Computed values

Calculations on La4MgGa3 (P4/mmm) with DFT-r2SCAN yield an unscreened free-carrier plasma energy ħω_p of 2.38 eV, a minimum Drude plasma frequency over polarization directions of 2.19 eV, a position of the lowest plasmon resonance of 11.93 eV, a −Re(ε)/Im(ε) at a wavelength of 633 nm of 0.10, a total solar absorptance of an opaque surface of 39 % and a visible light transmission (VLT) through a 10 nm film of 19 %.
With DFT-r2SCAN, we obtain for Zr2Ta3Rh (P63/mmc) an unscreened free-carrier plasma energy ħω_p of 3.38 eV, a minimum Drude plasma frequency over polarization directions of 3.21 eV, a position of the lowest plasmon resonance of 9.24 eV, a −Re(ε)/Im(ε) at a wavelength of 633 nm of 0.15, a total solar absorptance of an opaque surface of 39 % and a visible light transmission (VLT) through a 10 nm film of 19 %.
Calculations on MgPd4Pt3 (C2/m) with DFT-r2SCAN yield an unscreened free-carrier plasma energy ħω_p of 3.58 eV, a minimum Drude plasma frequency over polarization directions of 3.31 eV, a position of the lowest plasmon resonance of 23.50 eV, a −Re(ε)/Im(ε) at a wavelength of 633 nm of 0.68, a total solar absorptance of an opaque surface of 29 % and a visible light transmission (VLT) through a 10 nm film of 22 %.
With DFT-r2SCAN, we obtain for BaIrZn2Sn (P4/mmm) an unscreened free-carrier plasma energy ħω_p of 3.33 eV, a position of the lowest plasmon resonance of 12.15 eV, a total solar absorptance of an opaque surface of 58 %, a visible light transmission (VLT) through a 10 nm film of 32 %, a hyperbolic window width of 0.00 eV and a mean imaginary part of the interband dielectric function from 800 to 2500 nm of 8.8.
With DFT-r2SCAN, we obtain for HfSi (Cmcm) an unscreened free-carrier plasma energy ħω_p of 3.88 eV, a minimum Drude plasma frequency over polarization directions of 3.67 eV, a position of the lowest plasmon resonance of 19.21 eV, a total solar absorptance of an opaque surface of 45 %, a visible light transmission (VLT) through a 10 nm film of 27 % and a hyperbolic window width of 0.00 eV.
With DFT-r2SCAN, we obtain for LaMgGe (P4/nmm) an unscreened free-carrier plasma energy ħω_p of 2.04 eV, a minimum Drude plasma frequency over polarization directions of 1.98 eV, a position of the lowest plasmon resonance of 13.21 eV, a total solar absorptance of an opaque surface of 52 %, a visible light transmission (VLT) through a 10 nm film of 18 % and a hyperbolic window width of 0.00 eV.
Calculations on Ta2NbGe (Cmcm) with DFT-r2SCAN yield an unscreened free-carrier plasma energy ħω_p of 3.55 eV, a minimum Drude plasma frequency over polarization directions of 3.21 eV, a position of the lowest plasmon resonance of 20.72 eV, a total solar absorptance of an opaque surface of 43 %, a visible light transmission (VLT) through a 10 nm film of 20 % and a hyperbolic window width of 0.00 eV.
With DFT-r2SCAN, we obtain for La5Pd2Ge5 (C2/m) an unscreened free-carrier plasma energy ħω_p of 1.93 eV, a minimum Drude plasma frequency over polarization directions of 1.63 eV, a position of the lowest plasmon resonance of 13.52 eV, a total solar absorptance of an opaque surface of 49 %, a visible light transmission (VLT) through a 10 nm film of 29 % and a hyperbolic window width of 0.00 eV.
Calculations on Sc4Fe7Ge6 (Im-3m) with DFT-r2SCAN yield an unscreened free-carrier plasma energy ħω_p of 2.55 eV, a position of the lowest plasmon resonance of 17.51 eV, a −Re(ε)/Im(ε) at a wavelength of 633 nm of 0.04, a total solar absorptance of an opaque surface of 43 %, a visible light transmission (VLT) through a 10 nm film of 27 % and a mean imaginary part of the interband dielectric function from 800 to 2500 nm of 41.
With DFT-r2SCAN, we obtain for LaAg2Sn (Fm-3m) an unscreened free-carrier plasma energy ħω_p of 5.29 eV, a position of the lowest plasmon resonance of 12.12 eV, a −Re(ε)/Im(ε) at a wavelength of 633 nm of 0.42, a total solar absorptance of an opaque surface of 41 %, a visible light transmission (VLT) through a 10 nm film of 31 % and a mean imaginary part of the interband dielectric function from 800 to 2500 nm of 21.
With DFT-r2SCAN, we obtain for FeNi3 (Imm2) an unscreened free-carrier plasma energy ħω_p of 6.51 eV, a minimum Drude plasma frequency over polarization directions of 5.96 eV, a −Re(ε)/Im(ε) at a wavelength of 633 nm of 0.36, a total solar absorptance of an opaque surface of 32 %, a visible light transmission (VLT) through a 10 nm film of 18 % and a hyperbolic window width of 0.00 eV.
Calculations on Nb2Fe3Ir (P63/mmc) with DFT-r2SCAN yield an unscreened free-carrier plasma energy ħω_p of 2.14 eV, a position of the lowest plasmon resonance of 20.58 eV, a −Re(ε)/Im(ε) at a wavelength of 633 nm of 0.10, a total solar absorptance of an opaque surface of 36 %, a visible light transmission (VLT) through a 10 nm film of 17 % and a hyperbolic window width of 0.00 eV.